Calculated properties

Co$_6$ZnGaSi$_4$ (P6/mmm)
functional: HSE12s
remark: doubtful
volume of the unit cell (12 atoms): 179.0 Å³

ZrTiO$_4$ (Pmn2$_1$)
functional: GGA-PBE
volume of the unit cell (12 atoms): 142.5 Å³
volume per atom: 11.88 Å³

ScHf (R$\bar{3}$m)
functional: r²SCAN
volume of the unit cell (hexagonal axes, 12 atoms): 282.2 Å³

TaSe$_2$ (P6$_3$/mmc)
functional: r²SCAN
volume of the unit cell (6 atoms): 153.9 Å³

Mg5STe4 (I-4)
functional: PET-MAD-S 1.6 (machine-learned potential)
volume of the unit cell: 622.7 Å³
number of atoms in the cell: 20
volume per atom: 31.14 Å³

Na2Mo2O7 (Cmce)
functional: r²SCAN
volume of the unit cell: 1254 Å³
number of atoms in the cell: 88
volume per atom: 14.25 Å³

cubic PbZrO3 (Pm-3m)
functional: GGA-PBEsol
volume of the unit cell: 71.09 Å³
number of atoms in the cell: 5

NdPt3B (P4mm)
functional: r²SCAN
volume of the unit cell (Z = 1): 82.10 Å³